Simulation summary

We ran r²SCAN on PdTl (space group Pm-3m, No. 221) and found that its E_f is -0.15 eV atom⁻¹.

When GdMgAg2 (space group Fm-3m, No. 225) is calculated with r2SCAN+rVV10, the volumetric mass density is 7.77 g cm⁻³, the energy above the lowest-energy combination of other phases is -12 meV per atom, the cohesion energy is 3.35 eV atom⁻¹ and the DOS at the Fermi level is 0.69 per eV per atom.

We ran PBEsol+DMFT at 600 K with a fixed double counting, paramagnetic on NiAs-type NiTe (space group P63/mmc, No. 194) (double counting: fixed, kelvin: 600) and found that its DMFT gap in the paramagnetic phase is 0.0 eV, its correlation-induced mass enhancement calculated with DMFT is 1.4, its DMFT electronic specific heat coefficient per formula unit is 4.7 mJ/(mol K²), its max. long-lived local moment mz (DMFT, PM phase) is 0.1 μB and its max. local √⟨m_z²⟩ (DMFT) is 0.99 μB.

We ran PBEsol on WMo2 (space group P-3m1, No. 164) and found that its cell volume per atom is 15.4 Å³ per atom.

When BaCdTe2 (space group I4/mcm, No. 140) (temperature: 300, carriers: electrons, doping: 19) is calculated with strained cells' stresses (r2SCAN+rVV10), the longitudinal (P-wave) modulus fed into AMSET is 69 GPa.

We ran r²SCAN on K3LiCa4(BO3)4 (space group R3) (remark: without LO-TO splitting) and found that its maximum zone-center phonon frequency (no LO-TO splitting) is 1318 cm⁻¹.

We ran r2SCAN+U on K2MnV2O7 (space group C2/m, No. 12) (remark: the magnetic order is undecided) and found that its largest site-resolved magnetic moment is 4.18 μB, its spontaneous magnetization is 0.31 T and its FM stabilisation energy against the most favourable competing order is -0.2 meV per magnetic atom.

We ran r²SCAN on MoSiO4 (space group P-1) and found that its total magnetic moment per atom is 0.00 μB per atom.

When Cs3Pd2P4 (space group Amm2, No. 38) is calculated with r²SCAN, the E_f is -0.53 eV atom⁻¹.

We ran r²SCAN on UO3 (space group Pm-3m) and found that its clamped-ion permittivity ε∞ computed with the r2SCAN functional is 5.84.

When LuCuS2 (space group P3m1, No. 156) (on the lattice of ScCuS2) is calculated with revPBE, the theoretical minimum direct energy gap is 2.031 eV.

We ran r²SCAN on CsGaH2 (space group Cmcm, No. 63) and found that its cell volume per atom is 22.5 Å³ per atom.